Calculated properties

formula; space group; method; lightness in the CIE L*a*b* color space; CIELAB a*; b* value; C*_ab
SrCa₂LaAu₄; R3̄m, no. 166; r²SCAN; 82; -6; 53; 53
ScRhGa; Pnma, no. 62; r²SCAN; 77; 1; 0.00; 1